Simulation summary

1. SrYPt2As2 (P63/mmc): PBEsol with spin–orbit coupling SC gap 0.086 meV, superconducting London penetration depth 65 nm, coherence length in the superconducting state 940 nm, electronic heat capacity coefficient renormalised by electron-phonon coupling 7.2 mJ/(K² mol of formula units), N(EF) for both spins 0.35 per eV per atom, plasma frequency ωp 3.7 eV
2. Y3Mg3CuZn2 (P-62m): r2SCAN SC gap 0.089 meV, superconducting London penetration depth 65 nm, coherence length in the superconducting state 620 nm, electronic heat capacity coefficient renormalised by electron-phonon coupling 24 mJ/(K² mol of formula units), N(EF) for both spins 0.78 per eV per atom, plasma frequency ωp 3.7 eV
3. CaZn2 (Imma): r2SCAN SC gap 0.020 meV, superconducting London penetration depth 50 nm, coherence length in the superconducting state 4600 nm, electronic heat capacity coefficient renormalised by electron-phonon coupling 4.4 mJ/(K² mol of formula units), N(EF) for both spins 0.45 per eV per atom, plasma frequency ωp 4.7 eV
4. Ni2ZrSb (P63/mmc): r2SCAN SC gap 0.20 meV, relative spread of the superconducting gap 70 %, superconducting London penetration depth 77 nm, coherence length in the superconducting state 190 nm, electronic heat capacity coefficient renormalised by electron-phonon coupling 11 mJ/(K² mol of formula units), N(EF) for both spins 0.77 per eV per atom
5. YNiIn (P-62m): r2SCAN SC gap 0.32 meV, relative spread of the superconducting gap 48 %, superconducting London penetration depth 66 nm, coherence length in the superconducting state 140 nm, electronic heat capacity coefficient renormalised by electron-phonon coupling 11 mJ/(K² mol of formula units), N(EF) for both spins 0.94 per eV per atom
6. SrPd5 (P6/mmm): r2SCAN SC gap 0.017 meV, superconducting London penetration depth 50 nm, coherence length in the superconducting state 3800 nm, electronic heat capacity coefficient renormalised by electron-phonon coupling 17 mJ/(K² mol of formula units), N(EF) for both spins 0.87 per eV per atom, plasma frequency ωp 4.7 eV
7. SrAuIn3 (I4mm): r2SCAN SC gap 0.044 meV, superconducting London penetration depth 42 nm, coherence length in the superconducting state 3100 nm, electronic heat capacity coefficient renormalised by electron-phonon coupling 6.4 mJ/(K² mol of formula units), N(EF) for both spins 0.38 per eV per atom, plasma frequency ωp 5.7 eV
8. MgPd2Sb (Fm-3m): PBEsol with spin–orbit coupling SC gap 0.29 meV, relative spread of the superconducting gap 74 %, superconducting London penetration depth 46 nm, coherence length in the superconducting state 340 nm, electronic heat capacity coefficient renormalised by electron-phonon coupling 5.2 mJ/(K² mol of formula units), N(EF) for both spins 0.33 per eV per atom
9. WPt (Pmma): PBEsol with spin–orbit coupling SC gap 0.040 meV, superconducting London penetration depth 48 nm, coherence length in the superconducting state 1600 nm, electronic heat capacity coefficient renormalised by electron-phonon coupling 4.7 mJ/(K² mol of formula units), N(EF) for both spins 0.72 per eV per atom, plasma frequency ωp 4.8 eV
10. ZrTiN (Pmmn): r2SCAN SC gap 0.50 meV, relative spread of the superconducting gap 73 %, superconducting London penetration depth 64 nm, coherence length in the superconducting state 100 nm, electronic heat capacity coefficient renormalised by electron-phonon coupling 6.6 mJ/(K² mol of formula units), N(EF) for both spins 0.59 per eV per atom
11. 1T-zirconium(IV) telluride: PBEsol with spin–orbit coupling SC gap 0.019 meV, superconducting London penetration depth 78 nm, coherence length in the superconducting state 3900 nm, electronic heat capacity coefficient renormalised by electron-phonon coupling 3.8 mJ/(K² mol of formula units), N(EF) for both spins 0.40 per eV per atom, plasma frequency ωp 3.0 eV
12. YScPd (Pnma): r2SCAN SC gap 0.075 meV, superconducting London penetration depth 110 nm, coherence length in the superconducting state 400 nm, electronic heat capacity coefficient renormalised by electron-phonon coupling 10 mJ/(K² mol of formula units), N(EF) for both spins 0.99 per eV per atom, plasma frequency ωp 2.2 eV
13. YPt2In (P63/mmc): r2SCAN SC gap 0.059 meV, superconducting London penetration depth 49 nm, coherence length in the superconducting state 1300 nm, electronic heat capacity coefficient renormalised by electron-phonon coupling 8.2 mJ/(K² mol of formula units), N(EF) for both spins 0.60 per eV per atom, plasma frequency ωp 4.8 eV
14. La3Mg3Pt2Cu (P-62m): r2SCAN SC gap 0.090 meV, superconducting London penetration depth 69 nm, coherence length in the superconducting state 640 nm, electronic heat capacity coefficient renormalised by electron-phonon coupling 21 mJ/(K² mol of formula units), N(EF) for both spins 0.67 per eV per atom, plasma frequency ωp 3.5 eV
15. ScTe4 (P4/mcc): PBEsol with spin–orbit coupling SC gap 0.044 meV, superconducting London penetration depth 75 nm, coherence length in the superconducting state 1900 nm, electronic heat capacity coefficient renormalised by electron-phonon coupling 6.0 mJ/(K² mol of formula units), N(EF) for both spins 0.36 per eV per atom, plasma frequency ωp 3.1 eV
16. SrCuSn2 (Cmcm): r2SCAN SC gap 0.061 meV, superconducting London penetration depth 51 nm, coherence length in the superconducting state 1900 nm, electronic heat capacity coefficient renormalised by electron-phonon coupling 4.6 mJ/(K² mol of formula units), N(EF) for both spins 0.34 per eV per atom, plasma frequency ωp 4.7 eV